compound  symmetry  theory  result
silver chromium hydride Ag3CrH6  C2/m  GGA-PBEsol  unit cell volume 184.1 Å³; number of formula units Z 2; volume per atom 9.205 Å³
Ti-Au-Al compound TiAuAl  F-43m  PET-OMat-S+D3(BJ) (machine-learned potential)  unit cell volume (Z = 4) 219.2 Å³; volume per atom 18.27 Å³
Sb2Se3  Pnma  PBE+D3(BJ)  unit cell volume (20 atoms) 528.7 Å³
In6BP4As3  R3m  r2SCAN+rVV10  unit cell volume (hexagonal axes, 42 atoms) 1035 Å³
Zr-Ta-Au compound ZrTa5Au2  P-4m2  GGA-PBEsol  unit cell volume 142.2 Å³; number of formula units Z 1
CN3Ti4  R-3m  r²SCAN  unit cell volume (hexagonal axes) 231.4 Å³; number of formula units Z 3
Ge3LaO13SrY3  P6_3  r²SCAN  unit cell volume (Z = 2) 568.7 Å³
nickel boride NiB  Pnma  r²SCAN  unit cell volume (8 atoms) 63.39 Å³
Ti2ZnC  R-3m  r²SCAN  unit cell volume (hexagonal axes, 12 atoms) 162.5 Å³
Mo-Fe-Co compound MoFeCo6  P4/mmm  r²SCAN  unit cell volume (8 atoms) 89.68 Å³
beta-GaN  -  LDA  unit cell volume 88.63 Å³; number of formula units Z 4; volume per atom 11.08 Å³
Ca5In  C2/m  r²SCAN  unit cell volume (Z = 2) 450.2 Å³
zinc-blende SZn  -  Stillinger-Weber (force field)  unit cell volume 158.0 Å³; number of formula units Z 4
GaNaSSe  I2_12_12_1  SevenNet-0 (machine-learned potential)  unit cell volume 403.8 Å³; number of atoms in the cell 16; volume per atom 25.23 Å³
Si2GeSn  R3m  PET-OMat-S (machine-learned potential)  unit cell volume (hexagonal axes, 12 atoms) 298.7 Å³
MgB2O4  C2/c  vdW-DF2  unit cell volume 230.1 Å³; number of formula units Z 4; volume per atom 8.218 Å³